| Crystal | Symmetry | Functional | Remark | Result |
|---|---|---|---|---|
| Pt14Te25 | Cm | r2SCAN+D4 | - | unit cell volume 1915 Å³; number of atoms in the cell 78; volume per atom 24.55 Å³ |
| potassium thulium silver oxide (KTmAgO<sub>2</sub>) | P2<sub>1</sub>/m | r2SCAN | - | cell volume V (Z = 16) 1289 Å³ |
| intermetallic Ba<sub>3</sub>Zn<sub>2</sub>Sn<sub>2</sub>Pb<sub>2</sub> | Cm | HSE06 | - | conventional cell volume (18 atoms) 610.8 Å³; volume per atom 33.93 Å³ |
| Cd6S3Se2Te | Cm | PET-OMAD-S (machine-learned potential) | - | conventional cell volume (Z = 2) 655.3 Å³ |
| zirconium copper silver silicide (ZrCuAgSi<sub>2</sub>) | F222 | PBEsol | doubtful: it relaxed to a cell whose proportions differ from the given one's by over 8% | volume of the unit cell 306.9 Å³; number of formula units Z 4 |
| intermetallic Nb<sub>4</sub>Co<sub>3</sub>Ir | I4/mmm | MACE-MPA-0 (machine-learned potential) | - | unit cell volume 236.0 Å³; number of atoms in the cell 16 |
| ZnPdSr2Si6 | Cm, monoclinic | PBE | - | unit cell volume 383.9 Å³; number of atoms in the cell 20; volume per atom 19.20 Å³ |
| ordered Zn<sub>0.25</sub>Cd<sub>0.75</sub>Se | Amm2 | PET-MAD-S 1.6 (machine-learned potential) | - | unit-cell volume (16 atoms) 457.5 Å³ |
| MgCd<sub>5</sub>SeTe<sub>5</sub> | P3m1 | PET-OMat-S (machine-learned potential) | - | cell volume (Z = 1) 417.2 Å³ |
| HoCo8NiSi2 | I41/amd | PBE | - | unit cell volume (Z = 4) 580.8 Å³ |
| potassium niobium sulfide (KNb<sub>2</sub>S<sub>4</sub>) | Pmm2 | r2SCAN | - | cell volume V 318.9 Å³; number of formula units Z 2; volume per atom 22.78 Å³ |
| bcc Fe | Im-3m | PBE | - | unit-cell volume 22.97 Å³; number of atoms in the cell 2; volume per atom 11.48 Å³ |
| KGeON | Pca2<sub>1</sub> | r2SCAN | - | unit cell volume (Z = 4) 242.6 Å³ |
| SrGa<sub>2</sub>Sb<sub>2</sub>O<sub>7</sub> | R32 | r2SCAN | - | unit-cell volume (hexagonal axes, 36 atoms) 609.1 Å³; volume per atom 16.92 Å³ |
| FeV3O9 | P63/m | r2SCAN+U | - | unit cell volume 480.5 Å³; number of formula units Z 2; volume per atom 18.48 Å³ |
| KAgBaCl4 | P21/m | r2SCAN+rVV10 | - | cell volume (Z = 2) 402.2 Å³ |